First-principles data

Within r²SCAN+rVV10, Ni4Bi13I6 (P2/m) is found to have a magnetic moment of 0.00 μB/formula unit.

Mn2RhCu (I4/mmm) was studied in r2SCAN meta-GGA, where its magnetic moment equals 0.00 μB per formula unit.

Within HSE06 hybrid DFT, MgFe2O4 (Fd-3m) (remark: not the ground state) is found to have a total magnetic moment of 10.00 μB per formula unit.

BaSc2Te4 (Pnma) was studied in r²SCAN+rVV10, where its magnetic moment equals 0.00 μB/formula unit.

Pd3Fe (P4/mmm) was studied in DFT-LDA (remark: not the ground state), where its total magnetic moment equals 0.00 μB per formula unit.

Within r2SCAN meta-GGA, Rb2AgPdCl5 (P4/mmm) is found to have a magnetic moment of 0.00 μB/formula unit.

Within DFT (PBEsol), Fe4Al3Ge (P4/mmm) (remark: other calculations of this phase find no net moment) is found to have a total spin moment of 1.62 μB/formula unit.

Sr3Mg3Al8 (Immm) was studied in r2SCAN meta-GGA, where its total magnetic moment per formula unit equals 0.00 μB.

Within r2SCAN meta-GGA, Ba3Nb5O15 (P4/mbm) is found to have a total magnetic moment per formula unit of 0.00 μB.

CsRbNa2H4 (Cmc2_1) was studied in r2SCAN meta-GGA, where its total spin moment equals 0.00 μB per formula unit.

Within r²SCAN+rVV10, MoO2F2 (Fmm2) is found to have a magnetic moment of 0.00 μB/formula unit.

MnOBr (Pmmn) was studied in r2SCAN meta-GGA, where its magnetic moment equals 4.00 μB per formula unit.

NaInS2 (R-3m) was studied in r²SCAN+rVV10, where its total magnetic moment equals 0.00 μB/formula unit.

Within HSE06 hybrid DFT, Ni5Au (P4/mmm) (remark: another spin order may be lower) is found to have a magnetic moment of 4.57 μB per formula unit.

NaCa2Cl5 (Cmcm) was studied in r2SCAN meta-GGA, where its magnetic moment equals 0.00 μB per formula unit.

PdH (Pbam) was studied in r2SCAN meta-GGA, where its net moment per formula unit equals 0.00 μB.

Within r2SCAN meta-GGA, Ca2LaMn4O8 (Amm2) (remark: another spin order may be lower) is found to have a magnetic moment of 8.59 μB/formula unit.

CaTiO3 (R-3) was studied in r2SCAN meta-GGA, where its total magnetic moment per formula unit equals 0.00 μB.

Within DFT (PBEsol), Na3ErCl6 (P21/c) (remark: other calculations of this phase find no net moment) is found to have a magnetic moment of 3.0 μB per formula unit.

Within r2SCAN meta-GGA, Sc3PtC (P4/mmm) is found to have a total magnetic moment per formula unit of 0.00 μB.

Within HSE06+D3, ThHOCl (P-3m1) is found to have a magnetic moment of 0.00 μB per formula unit.

Within HSE06 hybrid DFT, BaMn2NAs (I4mm) (remark: doubtful: it relaxed to a cell whose proportions differ from the given one's by over 8%; another spin order may be lower) is found to have a net magnetic moment of 10.0 μB/formula unit.

Within DFT (PBEsol), Y7TaPd40Sn8 (I4/mmm) is found to have a magnetic moment per formula unit of 0.00 μB.

Na3TiV2Te6 (C2/m) was studied in r²SCAN+rVV10, where its total magnetic moment equals 5.02 μB per formula unit.

Within r2SCAN meta-GGA, Co3Pt (Pmmn) is found to have a net moment of 6.03 μB/formula unit.

Within r2SCAN meta-GGA, NaV2Cr3O8 (Cm) (remark: another spin order may be lower) is found to have a magnetic moment per formula unit of 3.00 μB.

ZnMnSb2 (P4/nmm) was studied in DFT (PBEsol) (remark: not the ground state), where its magnetic moment equals 0.00 μB/formula unit.

OsRuFe2P4 (Pm) was studied in optB86b-vdW, where its total magnetic moment per formula unit equals 0.21 μB.

Mn3Pb (P6_3/mmc) was studied in r2SCAN meta-GGA (remark: another spin order may be lower), where its magnetic moment per formula unit equals 11.98 μB.

Within r2SCAN meta-GGA, NbGe3 (F222) is found to have a magnetic moment per formula unit of 0.00 μB.

MnNiAl2 (P4/mmm) was studied in r2SCAN meta-GGA, where its magnetic moment equals 2.81 μB per formula unit.

Within DFT (PBE), Zr2TiN3 (I4/mmm) is found to have a magnetic moment per formula unit of 0.00 μB.